Simulation summary

ScCoBa3O6 (space group R-3c) was studied in r2SCAN+U, where its electron effective mass equals 5.70 electron masses.

Within r2SCAN+rVV10 with HSE06 band edges, F-43m BeTe(110) on Fm-3m Mg2Sn(110) is found to have a valence offset (film less substrate) of -0.669 eV and a conduction offset (film less substrate) of 1.67 eV.

A self-trapped hole in NaZnP (space group P4/nmm) was studied in r²SCAN (remark: no self-trapped carrier was found), where its trapping energy equals 0.00 eV.

C14H18BrNO4S (space group P2_1) was studied in r2SCAN+rVV10, where its formation energy equals -0.26 eV per atom.